DFT results

TiO2 (101) [P42/mnm] covered by Pt3Ge (101) by r2SCAN+rVV10 (remark: this method failed a lab check: work of separation) → work of separation 1.33 J/m²
Pnma IrGe(011) on P63/mmc Ho(10-10) by r2SCAN+rVV10 → work of separation 4.74 J/m², shortest distance across 2.80 Å, contact potential 1.27 eV
Cu2CdSiS4 (010) covered by CuAl2 (101) by r2SCAN+rVV10 (remark: this method failed a lab check: work of separation) → work of separation 0.91 J/m²
RbHgF3 (100) covered by BaSiF6 (10-10) by r2SCAN+rVV10 → work of separation 0.49 J/m², shortest distance across 2.34 Å, interface dipole 1.07 eV